First-principles data

r2SCAN+SOC run on HgZnS2 (I-42d, #122) (remark: The undoped crystal's own electrons and holes change the coefficient by 10 μV/K or more up to 10¹⁸ per cm³ at 900 K, and the second set's often at heavier doping and lower temperature too. Those values hang on the gap, and on giving electrons and holes the same relaxation time. r2SCAN usually makes a gap too narrow. HSE06 gives these bands a gap of 1.62 eV) finished: S_undoped(600 K) = -570 μV K⁻¹, S_undoped(900 K) = -359 μV K⁻¹
HSE06+SOC run on arsenic triselenide (As2Se3) (P-1, #2) finished: Seebeck coefficient along the maximum-conductivity direction at zero doping and T = 900 K = -245 μV K⁻¹, Seebeck coeff. (intrinsic, 2nd most conductive direction, 900 K) = -78 μV K⁻¹, Seebeck coefficient α without doping (third most conductive axis, T = 900 K) = 21 μV K⁻¹
r2SCAN+SOC run on CuInS2 (Pna21) (remark: The undoped crystal's own electrons and holes change the coefficient by 10 μV/K or more up to 10¹⁹ per cm³ at 600 K and up to 10²⁰ at 900 K, and the second set's often at heavier doping and lower temperature too. Those values, of which some even have their sign reversed, hang on the gap, and on giving electrons and holes the same relaxation time. r2SCAN usually makes a gap too narrow. HSE06 gives these bands a gap of 1.21 eV) finished: thermopower S (undoped, c direction, 300 K) = -574 μV K⁻¹, thermopower S (undoped, c direction, 600 K) = -276 μV K⁻¹, thermopower S (undoped, c direction, 900 K) = -186 μV K⁻¹
r2SCAN+SOC run on Bi2Se2S (R-3m, #166) (remark: The undoped crystal's own electrons and holes change the coefficient by 10 μV/K or more up to 10¹⁸ per cm³ at 300 K, up to 10¹⁹ at 600 K and up to 10²⁰ at 900 K, and the second set's often at heavier doping and lower temperature too. Those values, of which some even have their sign reversed, hang on the gap, and on giving electrons and holes the same relaxation time. r2SCAN usually makes a gap too narrow. HSE06 gives these bands a gap of 0.13 eV) finished: S_undoped(300 K) = -52 μV K⁻¹